strontium lanthanum bismuth oxide (Sr$_{2}$LaBiO$_{6}$) [R-3]; SevenNet-l3i5 (machine-learned potential); frequency of the lowest Γ-point optical mode (negative values denote imaginary frequencies) 88.70 cm⁻¹
SrS3 [Aea2], on the lattice of BaS3; PET-OMat-S+D3(BJ) (machine-learned potential); frequency of the lowest Γ-point optical mode (negative values denote imaginary frequencies) 40.22 cm⁻¹
gold silver chloride (AuAgCl$_{6}$) [R-3]; GGA-PBEsol; frequency of the lowest Γ-point optical mode (negative values denote imaginary frequencies) 57.67 cm⁻¹
intermetallic TaAgPtZn [I-4m2], in the unit cell of TaRhPtZn; PET-OMat-S (machine-learned potential); frequency of the lowest Γ-point optical mode (negative values denote imaginary frequencies) 115.4 cm⁻¹
lithium cadmium tin bromide (Li$_{2}$CdSnBr$_{6}$) [R3]; r²SCAN; frequency of the lowest Γ-point optical mode (negative values denote imaginary frequencies) 50.82 cm⁻¹; relative permittivity ε$_{r}$ (electronic contribution, averaged over directions) 4.246; orientationally averaged refractive index in the long-wavelength limit 2.061
magnesium lanthanum copper phosphide (MgLaCuP$_{2}$) [P3m1], biaxial ε$_{∥}$ = -2.4%, (11-20) plane; r²SCAN; frequency of the lowest Γ-point optical mode (negative values denote imaginary frequencies) 90.08 cm⁻¹; relative permittivity ε$_{r}$ (electronic contribution, averaged over directions) 12.19; orientationally averaged refractive index in the long-wavelength limit 3.492
strontium magnesium zinc germanide (SrMgZn$_{2}$Ge$_{2}$) [P-3m1], biaxial ε$_{∥}$ = -2.4%, (0001) plane; GGA-PBEsol; frequency of the lowest Γ-point optical mode (negative values denote imaginary frequencies) 49.06 cm⁻¹
ordered PbS$_{0.5}$Se$_{0.5}$Te [C2]; GGA-PBEsol; frequency of the lowest Γ-point optical mode (negative values denote imaginary frequencies) -60.35 cm⁻¹
intermetallic AuAgIn$_{4}$ [P4/mmm]; PET-OMAD-S (machine-learned potential); frequency of the lowest Γ-point optical mode (negative values denote imaginary frequencies) 43.92 cm⁻¹
francium potassium bromide (FrKBr$_{2}$) [R-3m], in the unit cell of FrKCl$_{2}$; GGA-PBEsol; frequency of the lowest Γ-point optical mode (negative values denote imaginary frequencies) 65.80 cm⁻¹; relative permittivity ε$_{r}$ (electronic contribution, averaged over directions) 2.962; orientationally averaged refractive index in the long-wavelength limit 1.721; signed birefringence (n$_{ε}$ − n$_{ω}$) 0.017
scandium indium sulfide (Sc$_{2}$InS) [R3m]; MACE-MPA-0 (machine-learned potential); frequency of the lowest Γ-point optical mode (negative values denote imaginary frequencies) 82.97 cm⁻¹
Pd7Ir [Fm-3m]; r²SCAN; frequency of the lowest Γ-point optical mode (negative values denote imaginary frequencies) 97.64 cm⁻¹